Computed values

[vdW-DF3-opt1] V5Pt (Cmmm): volume of the conventional unit cell = 159.1 Å³, number of formula units Z = 2, volume per atom = 13.26 Å³
[LDA] wurtzite InSb: unit cell volume (4 atoms) = 134.9 Å³